Simulation summary

Compound, Method, W_sep [J m-2], Smallest cross-interface atomic separation [Å], Interface dipole Δ [eV]
R-3m Ba3V2O8(01-12) on F-43m AlAs(110), r2SCAN+rVV10, 1.27, 1.85, -2.57
Cmcm Ta3N5(001) on P63/mmc GaSe(0001), r2SCAN+rVV10, 0.370, 3.06, 0.912